Calculated properties

Calculations on the (001) TiAl2 surface in I41/amd, No. 141 with DFT (r2SCAN) yield a work function φ of 4.32 eV.

Calculations on Sc4Bi3SbSe4 in I4mm with DFT (r2SCAN) yield an electronic density of states near the Fermi level (within about 0.4 eV) of 0.471 states/eV per atom, a maximum zone-centre vibrational frequency of the computational cell of 231.3 cm⁻¹ and a ScSbSe–ScBiSe mixing energy (P4/nmm endmembers as reference) of 2.240 meV per atom.

With DFT (r2SCAN), we obtain for a film of CaSn3 on H-terminated diamond(111) an areal energy density of the interface of -0.50 J/m².

With r²SCAN with HSE06 band edges, we obtain for substitutional promethium on the copper site (Pm_Cu) in LiCuCO3 in P21/c, No. 14 (in the growth that favours it most) (remark: further charges may be stable) a formation energy with the Fermi level at midgap of 5.76 eV.

With r²SCAN+rVV10 with HSE06 band edges, we obtain for cubic BaF2(111) with a face-centered cubic Pt(111) overlayer (remark: this method failed a lab check: a barrier's change between two metals on one substrate) an n-SBH of 4.64 eV and a p-SBH of 4.20 eV.

Calculations on Li2AgSn in F-43m, No. 216 with DFT (r2SCAN) yield an energy below which phonons contribute half of the electrical resistivity at 77 K of 9.2 meV.

Calculations on MoNbAs3 in C2/m, No. 12 (-2.4% biaxial strain in the (100) plane) with DFT (PBEsol) yield an electronic density of states near the Fermi level (within about 0.2 eV) of 0.483 states/eV per atom, an energy relative to the unstrained structure of 17.52 meV per atom and a half-trace of the in-plane stress tensor (compression negative) of -6.867 GPa.

Calculations on Na2BiCuF8 in P-1, No. 2 with r²SCAN+U yield a heat of formation of -2.38 eV atom⁻¹.

Calculations on holes in Rb2Zn3S4 in Ibam, No. 72 with r²SCAN + spin-orbit coupling yield a Seebeck coefficient α for a doping density of 1e+18/cm³ at 600 K of 785 μV K⁻¹, a Seebeck coefficient α for a doping density of 1e+19/cm³ at 600 K of 587 μV K⁻¹, a Seebeck coefficient α for a doping density of 1e+20/cm³ at 600 K of 389 μV K⁻¹ and a Seebeck coefficient α for a doping density of 1e+21/cm³ at 600 K of 194 μV K⁻¹.

With hybrid DFT (HSE06), we obtain for substitutional aluminum on the silicon site (Al_Si) in K2Ca6Si4O15 in P2/c, No. 13 (site 4g at 0.22 0.21 0.24) a (+/0) level relative to the valence band maximum of 0.25 eV, a (+/0) level's depth below the conduction band minimum of 6.40 eV, a (0/−) level relative to the valence band maximum of 1.12 eV and a (0/−) level's depth below the conduction band minimum of 5.54 eV.

With r²SCAN+rVV10, we obtain for cubic Ir(111) on a cubic LaSb(100) substrate a work of separation of 2.71 J/m², a shortest distance across the interface of 2.66 Å and a ΔΦ (film relative to the substrate) of 1.72 eV.

With DFT (r2SCAN), we obtain for BaAg in Pnma, No. 62 a distance between nearest silver atoms of 2.96 Å and a Ba–Ag nearest-neighbor distance of 3.46 Å.